First-principles data

According to DFT (LDA), PtBr$_3$ (space group P321) has a conventional cell volume of 280.1 Å³ and a number of atoms in the cell of 12.
According to DFT (PBEsol), Pb$_3$SnTi$_2$O$_9$ (space group P4mm) has a unit cell volume (Z = 1) of 193.3 Å³ and a volume per atom of 12.88 Å³.
At the MACE-MPA-0 (machine-learned potential) level, In$_6$P$_3$BiSb$_2$ (space group Cm) shows a unit cell volume of 762.6 Å³, a number of formula units Z of 2 and a volume per atom of 31.78 Å³.
At the DFT (PBEsol) level, Ti$_5$RhPd$_4$ (space group P4/mmm) shows a cell volume of 148.8 Å³ and a number of formula units Z of 1.
According to DFT (r2SCAN), K$_2$UO$_2$S$_2$ (space group C2/m) has a cell volume V (14 atoms) of 323.0 Å³.
At the vdW-DF3-opt2 level, CsRbLi$_2$Hg$_2$Te$_4$ (space group Cmm2) shows a unit cell volume (20 atoms) of 694.6 Å³.
According to PBE+D3(BJ), WZrS$_4$ (space group P-6m2) has a unit cell volume of 116.1 Å³ and a number of atoms in the cell of 6.
According to DFT (PBE), BaIr$_2$Al$_2$ (space group P4/nmm) has a unit-cell volume (Z = 2) of 203.5 Å³.
According to revPBE, stishovite (SiO2) (space group P42/mnm) has a unit cell volume (Z = 2) of 48.79 Å³.
At the DFT (PBEsol) level, Pt$_2$SSe (space group P-4m2) shows a unit cell volume (4 atoms) of 78.72 Å³.
At the DFT (r2SCAN) level, Y3In3Ga2N8 (space group Cm) shows a conventional cell volume of 409.1 Å³, a number of formula units Z of 2 and a volume per atom of 12.78 Å³.
At the r2SCAN+rVV10 level, RbK₃Pa₂Se₆ (space group C2/m) shows a volume of the conventional unit cell of 768.2 Å³ and a number of formula units Z of 2.